Computed values

Within r2SCAN meta-GGA, CuBS2 in I-42d is found to have an αa (300 K) of 12.7 ppm/°C, an αb (300 K) of 12.7 ppm/°C and a linear thermal expansion coefficient along the c axis at 300 K of 0.3 ppm/°C.
Within r²SCAN+U, trirutile ferrous tantalate is found to have an αa (300 K) of 4.0 ppm/°C, an αb (300 K) of 4.0 ppm/°C and a linear thermal expansion coefficient along the c axis at 300 K of 7.1 ppm/°C.
Within r2SCAN meta-GGA, B33 HfPt is found to have an αa (300 K) of 14.0 ppm/°C, an αb (300 K) of 1.1 ppm/°C and a linear thermal expansion coefficient along the c axis at 300 K of 8.6 ppm/°C.
Within r2SCAN meta-GGA, H-type lanthanum pyrosilicate in P-1, no. 2 is found to have an αa (300 K) of 8.6 ppm/°C, an αb (300 K) of 11.4 ppm/°C and a linear thermal expansion coefficient along the c axis at 300 K of 9.9 ppm/°C.
ZrSiTe in P4/nmm was studied in r²SCAN+rVV10, where its αa (300 K) equals 7.5 ppm/°C, its αb (300 K) equals 7.5 ppm/°C and its linear thermal expansion coefficient along the c axis at 300 K equals 24.0 ppm/°C.
Within r2SCAN meta-GGA, the magnesium nickel boride MgNi3B2 in P6422, no. 181 is found to have an αa (300 K) of 9.7 ppm/°C, an αb (300 K) of 9.7 ppm/°C and a linear thermal expansion coefficient along the c axis at 300 K of 8.6 ppm/°C.